Calculated properties

According to PET-OMat-S (machine-learned potential), B12SiC in R3m, rhombohedral has a unit cell volume (hexagonal axes) of 338.1 Å³ and a number of formula units Z of 3.
At the r2SCAN level, Mg2LaNbO6 in R3 shows a volume of the unit cell (hexagonal axes, 30 atoms) of 359.5 Å³ and a volume per atom of 11.98 Å³.
According to r2SCAN, Ba8ZrNb19O36 in P4/mmm, tetragonal has a volume of the unit cell (64 atoms) of 860.2 Å³ and a volume per atom of 13.44 Å³.
According to r2SCAN, Sc2FeCo3 in R-3m, rhombohedral (remark: doubtful) has a unit cell volume (hexagonal axes, Z = 3) of 250.3 Å³.
According to PET-OMAD-S (machine-learned potential), LaSi2 (lanthanum disilicide) in P4_132, cubic has a unit cell volume (12 atoms) of 258.7 Å³.
According to PBEsol, DyRhBi in P-62m has a conventional cell volume (9 atoms) of 193.7 Å³.
At the PBEsol level, UPtAu4 in F-43m shows a unit-cell volume (Z = 4) of 443.0 Å³ and a volume per atom of 18.46 Å³.
According to LDA, In3GaSb4 in P-4m2 has a volume of the unit cell (8 atoms) of 258.0 Å³.